DFT results

- ordered BaMnAs0.5P1.5 in Imm2: r2SCAN enthalpy of formation -0.97 eV per atom
- MgPtGa2 in Cmcm: r2SCAN enthalpy of formation -0.64 eV per atom
- Ag3NbS4 in P-43m: r2SCAN enthalpy of formation -0.56 eV per atom
- NaCuNi2O6 in C2/m, nonmagnetic calculation: r2SCAN enthalpy of formation -0.94 eV per atom